Simulation summary

Crystal  Space group  Case  Method  Remark  Result
amorphous 89SiO₂-11MgO (mol%)  -  -  a learned potential  -  density 2.237 g/cm³; number density 67.226 atoms/nm³; mean coordination of the cations 4.044
Sn₂SiO₆  No. 18  -  DFT (r2SCAN)  -  density 6.35 g/cm³; energy above competing phases 53 meV/atom; cohesive energy 5.34 eV/atom
ArYF₃  No. 4  treated as non-magnetic  r2SCAN+rVV10  -  density 3.23 g/cm³; cohesive energy 4.85 eV/atom
La₃BiO₂ (lanthanum bismuth oxide)  No. 139  -  DFT (r2SCAN)  -  density 7.60 g/cm³
Na₃AsSO₃·7H₂O  No. 4  -  DFT (r2SCAN)  -  density 2.00 g/cm³
Y₃AlN₄ (yttrium aluminum nitride)  No. 29  -  DFT (r2SCAN)  -  density 5.29 g/cm³; energy above competing phases 59 meV/atom; cohesive energy 6.21 eV/atom
Sr₂PtGe (strontium platinum germanide)  No. 160  -  DFT (r2SCAN)  -  density 5.381 g/cm³; mean distance to the nearest neighbour 2.879 Å; lattice constant a 4.396 Å; lattice constant c 24.50 Å; mean distance from the Pt site to its 3 nearest neighbours 2.538 Å
Sc₂W intermetallic  No. 129  -  DFT (r2SCAN)  -  density 6.94 g/cm³; energy above competing phases 79 meV/atom; cohesive energy 5.26 eV/atom; states at Fermi level 0.76 per eV per atom
amorphous Co60B26Y14  -  -  DFT (r2SCAN)  a learned potential made the glass  density 7.042 g/cm³; formation energy -0.086 eV/atom
Al3Cu2Ni  Imma  -  DFT-PBEsol  -  density 5.132 g/cm³; mean distance to the nearest neighbour 2.442 Å; lattice constant a 8.173 Å; lattice constant b 8.470 Å; lattice constant c 4.987 Å; mean distance from Cu to its 10 nearest neighbours 2.483 Å
MnFeCo₂ intermetallic  No. 225  -  DFT (r2SCAN)  -  density 8.27 g/cm³; energy above competing phases 19 meV/atom; cohesive energy 4.52 eV/atom; states at Fermi level 0.38 per eV per atom
Ag₂PbBi₂Te₂ (silver lead bismuth telluride)  No. 166  -  r2SCANh  -  density 7.74 g/cm³; energy above competing phases 70 meV/atom
Ba₂NiRuTe₆ (barium nickel ruthenium telluride)  No. 18  -  DFT (r2SCAN)  -  density 6.30 g/cm³; energy above competing phases 69 meV/atom; cohesive energy 3.83 eV/atom; states at Fermi level 0.22 per eV per atom
GeSb4S4  P-3m1  -  r2SCAN+rVV10  -  density 5.04 g/cm³; energy above competing phases 100 meV/atom; cohesive energy 3.21 eV/atom; states at Fermi level 0.03 per eV per atom
SmCuSb2  P4/nmm  -  DFT-PBEsol  -  density 8.43 g/cm³; energy above competing phases -13 meV/atom; states at Fermi level 0.27 per eV per atom
Zr7C6  C2/m  -  DFT (r2SCAN)  -  density 6.42 g/cm³; energy above competing phases 13 meV/atom; cohesive energy 7.55 eV/atom; states at Fermi level 0.19 per eV per atom